La<sub>4</sub>Os<sub>6</sub>O<sub>19</sub> (space group I23) by HSE06 => calculated band gap 0.4 eV
chalcopyrite ZnSiAs2 (space group I-42d), at 2 GPa by PBEsol => lowest zone-centre optic mode frequency (negative when imaginary) 68.99 cm-1
TiNbZnSn (space group Pmmm), Pb<sub>Sn</sub> defect, 1 in 8 by HSE06 => near-Fermi-level density of states (DOS, window half-width ≈ 0.4 eV) 0.373 states/eV per atom
LuYTa<sub>2</sub>O<sub>8</sub> (space group P2) by r2SCAN => lowest zone-centre optic mode frequency (negative when imaginary) 103.8 cm-1, one-third of the trace of the high-frequency dielectric tensor 4.352, long-wavelength index of refraction (isotropic average) 2.086